Crystal, Symmetry, Functional, Remark, Result
orthorhombic CsKSe, Imma, GGA-PBE, -, magnetic moment 0.00 μB per formula unit
orthorhombic Ba₂CoIr₃As₄, C222, r2SCAN meta-GGA, another spin order may be lower, total magnetic moment per formula unit 0.99 μB
monoclinic Cu₂TaO₄, P2₁/c, r2SCAN+rVV10, -, magnetic moment 0.00 μB/formula unit
rhombohedral Ca₂TiGeO₆, R3̄, GGA-PBEsol, -, net moment per formula unit 0.00 μB